## FS2SrU [P4/nmm, tetragonal]
DFT (r2SCAN) results
shortest Sr–F distance: 2.47 Å
shortest U–S distance: 2.57 Å

## BaPd3Sn2 [P6/mmm, hexagonal]
DFT (r2SCAN) results
shortest Pd–Sn distance: 2.72 Å
shortest Ba–Sn distance: 3.57 Å

## La4Sb3N2 [C2/m]
r²SCAN+rVV10 results
shortest La–N distance: 2.14 Å
shortest Sb–Sb bond length: 2.78 Å
shortest La–Sb distance: 3.17 Å

## Y3Pd4Zn7 [C2/m]
DFT (r2SCAN) results
shortest Pd–Zn distance: 2.53 Å
shortest Zn–Zn bond length: 2.54 Å
shortest Y–Pd distance: 2.89 Å

## Mo6TaTi [Amm2, orthorhombic]
DFT (r2SCAN) results
shortest Mo–Mo bond length: 2.73 Å
shortest Ta–Mo distance: 2.73 Å
shortest Ti–Mo distance: 2.74 Å

## KCoScBr6 [C2]
r²SCAN+U+rVV10 results
shortest Co–Br distance: 2.60 Å
shortest Sc–Br distance: 2.65 Å
shortest K–Br distance: 3.21 Å

## BaNb2O6 [P-31m, trigonal]
DFT (r2SCAN) results
shortest Nb–O distance: 1.99 Å
shortest Ba–O distance: 2.73 Å

## Fe5O32V14 [P1, triclinic]
r²SCAN+U results
shortest V–O distance: 1.64 Å
shortest Fe–O distance: 1.82 Å

## Cl2F2KSc [P4/mmm, tetragonal]
DFT (r2SCAN) results
shortest Sc–F distance: 2.01 Å
shortest Sc–Cl distance: 2.50 Å
shortest K–Cl distance: 3.30 Å

## AgBa2In7 [P-4m2, tetragonal]
DFT (r2SCAN) results
shortest In–In bond length: 2.86 Å
shortest Ag–In distance: 2.89 Å
shortest Ba–In distance: 3.75 Å

## C4H16I4N2O2Pb [P21/c, monoclinic]
r²SCAN+rVV10 results
shortest H–O distance: 0.97 Å
shortest N–H distance: 1.03 Å
shortest H–C distance: 1.09 Å
shortest H–I distance: 2.65 Å
shortest Pb–I distance: 3.19 Å

## CoNiSc2 [P4/mmm, tetragonal]
DFT (r2SCAN) results
shortest Sc–Co distance: 2.73 Å
shortest Sc–Ni distance: 2.73 Å

## C24H14 [P21/c, monoclinic]
r²SCAN+rVV10 results
shortest C–H distance: 1.08 Å
shortest C–C bond length: 1.37 Å

## IrMg3Pt2Y3 [P-62m, hexagonal]
DFT (r2SCAN) results
shortest Mg–Ir distance: 2.71 Å
shortest Mg–Pt distance: 2.83 Å
shortest Y–Ir distance: 2.96 Å

## AgIrNSr2 [P4/mmm, tetragonal]
DFT (r2SCAN) results
shortest Ir–N distance: 1.89 Å
shortest Sr–N distance: 2.72 Å
shortest Sr–Ag distance: 3.31 Å

## TaAl3 [Pmmn]
DFT (r2SCAN) results
shortest Al–Al bond length: 2.69 Å
shortest Ta–Al distance: 2.69 Å

## K4LaNp3O12 [C2/m]
r²SCAN+U results
shortest Np–O distance: 1.95 Å
shortest La–O distance: 2.36 Å
shortest K–O distance: 2.88 Å

## La4Ni2Rh [Fdd2, orthorhombic]
DFT (r2SCAN) results
shortest La–Ni distance: 2.77 Å
shortest La–Rh distance: 2.81 Å

## Al4CoNiY2 [Amm2, orthorhombic]
DFT (r2SCAN) results
shortest Co–Al distance: 2.45 Å
shortest Ni–Al distance: 2.45 Å
shortest Y–Co distance: 2.79 Å
shortest Y–Ni distance: 2.82 Å

## LiCa3Sb2H [Pnma]
DFT (r2SCAN) results
shortest Li–H distance: 2.13 Å
shortest Ca–H distance: 2.40 Å
shortest Li–Sb distance: 2.71 Å

## K6VBr8 [Fm-3m]
r²SCAN+U+rVV10 results
shortest V–Br distance: 2.71 Å
shortest K–Br distance: 3.22 Å

## K3O8TcY3 [R-3m, rhombohedral]
DFT (r2SCAN) results
shortest Tc–O distance: 2.08 Å
shortest Y–O distance: 2.25 Å
shortest K–O distance: 2.76 Å

## AgIn3Te4 [P-4m2, tetragonal]
r²SCAN+rVV10 results
shortest Ag–Te distance: 2.76 Å
shortest In–Te distance: 2.81 Å